| compound | space group | method | result |
|---|---|---|---|
| La₂MgZn₂ | #65 | DFT-r2SCAN | convex hull distance ΔE_hull 33 meV atom⁻¹; atomisation energy per atom 2.77 eV per atom; density of states at the Fermi energy 0.98 per eV per atom; band-structure Sommerfeld coefficient γ_band 11.55 mJ/(mol K²); density 5.43 g/cm^3 |
| YTa₂Ru₃ | #123 | DFT-r2SCAN | convex hull distance ΔE_hull 0.0 meV atom⁻¹; atomisation energy per atom 6.94 eV per atom; density of states at the Fermi energy 0.30 per eV per atom; band-structure Sommerfeld coefficient γ_band 4.20 mJ/(mol K²); density 12.1 g/cm^3; E_form (SOC) -0.462 eV per atom |
| Eu₂MgTaO₆ | #14 | DFT-r2SCAN | convex hull distance ΔE_hull 0.0 meV atom⁻¹; atomisation energy per atom 6.42 eV per atom; density of states at the Fermi energy 1.02 per eV per atom; band-structure Sommerfeld coefficient γ_band 24.0 mJ/(mol K²); density 8.13 g/cm^3; E_form (SOC) -3.316 eV per atom |
| RbSn₄S₈ | #12 | r²SCAN+rVV10 | convex hull distance ΔE_hull 24 meV atom⁻¹; atomisation energy per atom 3.67 eV per atom; density of states at the Fermi energy 0.23 per eV per atom; band-structure Sommerfeld coefficient γ_band 7.2 mJ/(mol K²); density 3.51 g/cm^3; E_form (SOC) -0.636 eV per atom |
| TmCo₅P₃ | #62 | DFT-r2SCAN | convex hull distance ΔE_hull 0.0 meV atom⁻¹; density of states at the Fermi energy 0.38 per eV per atom; band-structure Sommerfeld coefficient γ_band 8.10 mJ/(mol K²); density 8.66 g/cm^3; total magnetic moment without the 4f contribution 0.00 μB per formula unit |
| LaScNi₂Sn₂ | #164 | DFT-r2SCAN | convex hull distance ΔE_hull 0.0 meV atom⁻¹; atomisation energy per atom 4.66 eV per atom; density of states at the Fermi energy 0.41 per eV per atom; band-structure Sommerfeld coefficient γ_band 5.76 mJ/(mol K²); density 7.12 g/cm^3; E_form (SOC) -0.697 eV per atom |
| Li₄CuPu₃Se₈ | #12 | DFT-r2SCAN | convex hull distance ΔE_hull 49 meV atom⁻¹; atomisation energy per atom 3.94 eV per atom; density of states at the Fermi energy 0.47 per eV per atom; band-structure Sommerfeld coefficient γ_band 17.6 mJ/(mol K²); density 6.57 g/cm^3; E_form (SOC) -1.430 eV per atom |
| CaYMg₂ | #123 | DFT-r2SCAN | convex hull distance ΔE_hull 12 meV atom⁻¹; atomisation energy per atom 2.50 eV per atom; density of states at the Fermi energy 0.61 per eV per atom; band-structure Sommerfeld coefficient γ_band 5.76 mJ/(mol K²); density 2.52 g/cm^3 |
| ScFe₄Ga | #216 | DFT-r2SCAN | convex hull distance ΔE_hull 135 meV atom⁻¹; atomisation energy per atom 4.35 eV per atom; density of states at the Fermi energy 1.05 per eV per atom; band-structure Sommerfeld coefficient γ_band 14.88 mJ/(mol K²); density 6.78 g/cm^3 |
| MoFeB | #51 | DFT-r2SCAN | convex hull distance ΔE_hull 61 meV atom⁻¹; atomisation energy per atom 5.81 eV per atom; density of states at the Fermi energy 0.36 per eV per atom; band-structure Sommerfeld coefficient γ_band 2.58 mJ/(mol K²); density 8.55 g/cm^3 |
| Mg₂Cu₃Al₂ | #166 | DFT-r2SCAN | convex hull distance ΔE_hull 75 meV atom⁻¹; atomisation energy per atom 3.34 eV per atom; density of states at the Fermi energy 0.25 per eV per atom; band-structure Sommerfeld coefficient γ_band 4.06 mJ/(mol K²); density 4.48 g/cm^3 |
| VWFe4 | P-3m1 | DFT-r2SCAN | convex hull distance ΔE_hull 192 meV atom⁻¹; atomisation energy per atom 5.11 eV per atom; density of states at the Fermi energy 0.97 per eV per atom; band-structure Sommerfeld coefficient γ_band 13.74 mJ/(mol K²); density 9.93 g/cm^3; E_form (SOC) 0.108 eV per atom |